Calculated properties

| Formula | Space group | System | Theory | Electronic heat capacity coefficient γ [mJ/(mol K²)] |
|---|---|---|---|---|
| MnTaSc2 | #44 | - | PBEsol+DMFT | 8.896 |
| Ti6Ga2C | Fm-3m | - | PBEsol+DMFT | 71.064 |
| NiCo2Ir12 | #87 | (001) in-plane biaxial strain of +1.6%, no out-of-plane cell relaxation | PBEsol+DMFT | 65.52 |
| MoV2Se6 | #187 | - | PBEsol+DMFT | 30.087 |
| PdSe2F | #20 | uniaxial ε_[100] = +3%, ε_⊥ = 0 | PBEsol+DMFT | 4.548 |
| Al2NiIr2CrTi2 | #115 | using the Ti2CrIr2NiGa2 cell parameters | PBEsol+DMFT | 29.712 |
| Co2IrW | #63 | - | PBEsol+DMFT | 13.768 |
| IrPt4Ni3 | I4/mmm | - | PBEsol+DMFT | 45.344 |
| OsCrNb4B4 | #83 | - | PBEsol+DMFT | 13.21 |
| MoW4C5 | #38 | - | PBEsol+DMFT | 3.67 |
| InTi | - | (001)-oriented slab, ~10 Å slab cut parallel to the {10-10} planes of the hexagonal parent structure | PBEsol+DMFT | 12.106 |
| Al3Ru | #194 | - | PBEsol+DMFT | 2.512 |
| GaZn2Rh4Hf | #123 | - | PBEsol+DMFT | 3.296 |
| CuIrBa2O6 | #87 | - | PBEsol+DMFT | 30.04 |
| Ni2CoRu | #187 | - | PBEsol+DMFT | 42.04 |
| calcium nickel nitride (CaNiN) | #123 | uniaxial ε_[001] = +1.6%, ε_⊥ = 0 | PBEsol+DMFT | 6.081 |